Computed values

According to HSE06 + SOC, positive charge carriers (holes) in SnTeSe4 (C2/m, no. 12) has a thermopower S with 1e+18 carriers/cm³ at room temperature of 482 μV/K, a thermopower S with 1e+19 carriers/cm³ at room temperature of 288 μV/K, a thermopower S with 1e+20 carriers/cm³ at room temperature of 134 μV/K and a thermopower S with 1e+21 carriers/cm³ at room temperature of 47 μV/K.
According to r²SCAN+U, Ni3Fe4(PO4)6 (P-1, no. 2) has a magnetization M of 0.00 Bohr magnetons per atom.
At the DFT-r2SCAN level, a pair of Fe_Pd and Pd_Fe antisite defects in Fe2Pd7 (Fmmm, no. 69) (charge: 0) shows a formation energy of a close antisite pair of 0.30 eV.
At the DFT-PBEsol level, Pt5Ni7 (C222, no. 21) shows an average volume per atom of 12.6 Å3/atom.
At the HSE06 + SOC level, holes in ZrCuSiAs-type LaZnAsO (P4/nmm) shows a thermopower S with 1e+18 carriers/cm³ at room temperature of 449 μV/K, a thermopower S with 1e+19 carriers/cm³ at room temperature of 262 μV/K, a thermopower S with 1e+20 carriers/cm³ at room temperature of 129 μV/K and a thermopower S with 1e+21 carriers/cm³ at room temperature of 42 μV/K.
At the DFT-PBEsol level, Ba substituting for Y in YInSe2 (R-3m) (1 in 7) shows a substitution energy of 1.02 eV.
According to DFT-HSE06, Ca2CuNi2 (Immm, no. 71) (remark: doubtful: it includes the strain energy of another functional's geometry) has an enthalpy of formation of -0.08 eV/atom.
According to DFT-r2SCAN, Ag2F5 (C2/c, no. 15) has a R(450 nm) of 26 %, a R(550 nm) of 29 %, a R(633 nm) of 34 % and a R(650 nm) of 35 %.
At the r²SCAN+rVV10 level, amorphous silicon calcium oxynitride (Si0.83Ca0.17O1.696N0.089) (remark: a learned potential made the glass) shows a mass density of 2.48 g/cm3.
At the DFT-r2SCAN level, KRhU2S4 (Cmcm, no. 63) shows an enthalpy of formation of -1.58 eV/atom.
According to DFT-r2SCAN, Sc4MoRu5 (P4/mmm) has a Re εr at 633 nm wavelength of 0.91 and an ε2 at 633 nm of 22.
According to DFT-r2SCAN, La3Ag2Ga9 (Immm) has a calculated band gap of 0.00 eV.
Experimentally, ZnS (cubic, F-43m) has a thermal conductivity of 26.6 W/(m K) (single crystal, 298 K). At the DFT-r2SCAN level, 6H-zinc sulphide (300 K) shows a lattice thermal conductivity κL of 31 W/mK, a κL (isotopically pure) of 34 W/mK, a phonon thermal conductivity κph in grains of size 100 nm of 9.1 W/mK, a thermal diffusivity of the lattice of 16 mm²/s, a volumetric specific heat at constant volume of 1.91 MJ/(m³ K) and a heat-capacity-weighted anharmonic phonon linewidth as a percentage of frequency of 1.8.
At the MACE-MPA-0 (machine-learned potential) level, CaLaZn (I4mm, no. 107) (uniaxially strained by -1.6% along [100]) shows a ΔE vs. the undeformed cell of 1.106 meV/atom and a uniaxial tensile stress (negative in compression) of -0.716 GPa.
At the r²SCAN+U level, BiCoO(AsO4) (P-1, no. 2) shows a magnetization M of 0.00 Bohr magnetons per atom.
At the r²SCAN with HSE06 band edges level, the point defect Er_{Hg} in Ag2HgGeS4 (I-42m, no. 121) (remark: 4f levels left out) shows an E(+1/0) - E_VBM of 1.22 eV and an E_CBM - E(+1/0) of 0.01 eV.
According to DFT-r2SCAN, FePS (Pmn2_1, no. 31) has an average QTAIM atomic volume of Fe of 9.4 Å³, an average QTAIM atomic volume of P of 14.6 Å³ and an average QTAIM atomic volume of S of 16.2 Å³.
As measured, BaSnO3 (Pm-3m) has a surface electron affinity of 3.91 eV. According to DFT-r2SCAN, the (210) surface of cubic BaSnO3 (Pm-3m) (ending in half a plane of BaO over SnO2, from the bulk band edges) has an E_vac − E_CBM of 3.62 eV.
At the DFT-r2SCAN level, KAlGeO4 (P63) shows a mean net atomic charge of K from Bader analysis of 0.88 e, a mean net atomic charge of Al from Bader analysis of 2.58 e, a mean net atomic charge of Ge from Bader analysis of 2.52 e and a mean net atomic charge of O from Bader analysis of -1.49 e.
According to DFT-r2SCAN, Mo0.77Co0.23 glass (remark: a learned potential made the glass; some cells are partly ordered; this method failed its lab check) has a κL(300 K) of 0.82 W/mK.
According to r²SCAN + SOC, Sc2FePt3Si4 (P-4m2, no. 115) has a magnetocrystalline anisotropy energy per unit volume of 1.19 MJ/m³ and a magnetocrystalline energy of 1.2 meV per magnetic atom.
At the DFT-r2SCAN level, La2Cu2AsO2Te (P4mm, no. 99) shows a lanthanum 5d density of states at the Fermi energy per eV per lanthanum atom of 0.054, a lanthanum 4f density of states at the Fermi energy per eV per lanthanum atom of 0.021, a copper 3d density of states at the Fermi energy per eV per copper atom of 0.24, an arsenic 4s density of states at the Fermi energy per eV per arsenic atom of 0.012, an arsenic 4p density of states at the Fermi energy per eV per arsenic atom of 0.71 and an oxygen 2p density of states at the Fermi energy per eV per oxygen atom of 0.022.
According to DFT-r2SCAN, Cu2V2O7 (copper pyrovanadate) (P-1, no. 2) has a CBM effective mass of 12.00 m₀.
According to r²SCAN+U shifted to the HSE06 gap, Li3CrV4O8 (C2/m, no. 12) has a direct optical absorption onset E_onset at 10 μm⁻¹ of 1.00 eV and an ideal solar cell efficiency for a 0.5 μm thick absorber with direct absorption only of 23.0 %.